First-principles data

compound	symmetry	system	method	paramagnetic DFT+DMFT gap [eV]	maximum single-axis long-lived local moment of the paramagnetic phase from DMFT [μB]	largest equal-time local moment along one axis in DMFT [μB]
Co1 O3 Pt1	R-3	double counting: following, kelvin: 600	PBEsol+DMFT at 600 K, paramagnetic	1.9	2.9	2.89